DFT results

DFT-HSE06 predicts that TaZnBa2O6 (space group Fm-3m, no. 225) has a theoretical band gap of 0.00 eV.
DFT-r2SCAN gives Zn3RhSc4 (space group P4/mmm, no. 123) an interband imaginary permittivity ε″ at 3 eV of 10 and an interband imaginary permittivity ε″ at 5 eV of 9.8.
DFT-r2SCAN predicts that the neutral point defect Cl_{i} in elpasolite LaNaCs2Cl6 (30-atom cell) has a total spin magnetic moment of the cell of 1 μ_B.
r²SCAN+rVV10 predicts that Fm-3m Cu(111) on I-4 BPO4(100) (remark: this method failed a lab check: work of separation) has an ideal work of separation of 0.292 J/m².
DFT-r2SCAN predicts that Zn3Cu8Si (space group P1, no. 1) has an intraband plasma frequency of 7.02 eV, a r.m.s. Fermi speed of 9.26 ×10⁵ m/s, an interconnect figure of merit ρλ of 9.77 ×10⁻¹⁶ Ω m², a lowest Drude plasma frequency of 6.51 eV, a maximum plasma frequency of 7.33 eV and a ρλ product along the best axis of 8.93 ×10⁻¹⁶ Ω m².
r²SCAN+U gives TaNiO4 (space group P2/c, no. 13) a formation energy per atom of -2.20 eV atom⁻¹.
DFT-HSE06 gives p-type transport in elpasolite HoNaCs2Cl6 a S (300 K, doping 1e+18 cm⁻³) of 743 μV/K, a S (300 K, doping 1e+19 cm⁻³) of 545 μV/K, a S (300 K, doping 1e+20 cm⁻³) of 347 μV/K and a S (300 K, doping 1e+21 cm⁻³) of 152 μV/K.
r²SCAN+rVV10 gives BiPtSr (space group Pnma, no. 62) an intraband plasma frequency of 3.09 eV, a r.m.s. Fermi speed of 4.36 ×10⁵ m/s, an interconnect figure of merit ρλ of 23.9 ×10⁻¹⁶ Ω m², a lowest Drude plasma frequency of 2.51 eV, a maximum plasma frequency of 3.93 eV and a ρλ product along the best axis of 14.9 ×10⁻¹⁶ Ω m².
DFT-r2SCAN predicts that RuNb4 (space group C2/m, no. 12) has an interband imaginary permittivity ε″ at 0.5 eV of 113, an interband imaginary permittivity ε″ at 0.75 eV of 83, an interband imaginary permittivity ε″ at 1 eV of 70, an interband imaginary permittivity ε″ at 1.25 eV of 51, an interband imaginary permittivity ε″ at 1.5 eV of 37 and an interband imaginary permittivity ε″ at 2 eV of 28.
r²SCAN+U gives VCrO3 (space group P-1, no. 2) a magnetization M of 0.00 μ_B/atom.
DFT-r2SCAN gives the (11-22) Ga6WTa9C2 surface (space group P312, no. 149) a work function of 4.44 eV.
DFT-HSE06 gives the point defect F_{O} in rhombohedral double perovskite BiBa2SbO6 an E(+1/−1) - E_VBM of 2.38 eV and an E_CBM - E(+1/−1) of 0.49 eV.
DFT-r2SCAN gives the 121Sb Mössbauer spectrum of VSb2 (space group Fddd) a mean isomer shift δ with respect to InSb of -0.91 mm/s.
DFT-r2SCAN gives InTi3 (space group Pm-3n, no. 223) a Ti 3d partial density of states at the Fermi level per eV per Ti atom of 1.30, an In 5s partial density of states at the Fermi level per eV per In atom of 0.015 and an In 5p partial density of states at the Fermi level per eV per In atom of 0.29.
r²SCAN+rVV10 predicts that NaIn2PaTe4 (space group P2/m) has a ⟨V_Bader⟩(Na) of 10.3 Å3, a ⟨V_Bader⟩(In) of 26.4 Å3, a ⟨V_Bader⟩(Pa) of 23.5 Å3 and a ⟨V_Bader⟩(Te) of 43.5 Å3.
DFT-r2SCAN predicts that ZnAg2Mg3 (space group P4/mmm, no. 123) has an electronic DOS at the Fermi energy of 0.28 per eV per atom.